crystal	space group	system	theory	result
tetragonal YFe$_{2}$B$_{2}$	I4/mmm	-	r2SCAN meta-GGA	mean Bader basin volume (Y) 13.5 Å³; mean Bader basin volume (Fe) 11.0 Å³; mean Bader basin volume (B) 12.0 Å³
monoclinic BaNi$_{3}$Ge$_{2}$	C2/m	-	r2SCAN meta-GGA	plasma frequency 2.82 eV; rms Fermi velocity 3.00 ×10⁵ m/s; resistivity times mean free path 20.2 ×10⁻¹⁶ Ω m²; lowest plasma frequency 1.86 eV; highest plasma frequency 3.68 eV; resistivity times mean free path along best axis 13.4 ×10⁻¹⁶ Ω m²
cubic HfFePtAl	F$\bar{4}$3m	In$_{\mathrm{Al}}$, site fraction 1/8	r²SCAN+rVV10	density of states within about 0.4 eV of the Fermi level 0.563 states/eV per atom; spin polarisation near the Fermi level 2.69 %; net spin moment of the cell 8.285 μB; largest spin moment on one atom 1.465 μB
monoclinic C$_{4}$H$_{12}$N$_{4}$O$_{6}$	C2/c	-	r²SCAN+rVV10	distance to the next valence band 0.00 eV